compound  symmetry  theory  result
HfSiC2  P3m1  MACE-MPA-0 (machine-learned potential)  unit cell volume 160.2 Å³; number of atoms in the cell 12; volume per atom 13.35 Å³
SrTaO3  Imma  PBEsol  conventional cell volume (20 atoms) 258.4 Å³
AgZn2AlTe4  I-42m  r2SCAN+rVV10  cell volume V 466.6 Å³; number of atoms in the cell 16; volume per atom 29.16 Å³
NaBaAlH6  F-43m  rSCAN  unit cell volume 453.0 Å³; number of formula units Z 4